First-principles data

Crystal & Space group & Theory & Result \\
\hline
Sr$_2$CaCu$_2$O$_4$Cl$_2$ & I4/mmm & DFT-r2SCAN & electron mass (in the ab plane) 0.66 m_e \\
monoclinic Bi$_2$CeK$_3$Te$_6$ & #12 & r2SCAN+rVV10 & electron mass (along a) 8.1 m_e; electron mass (along b) 8.1 m_e \\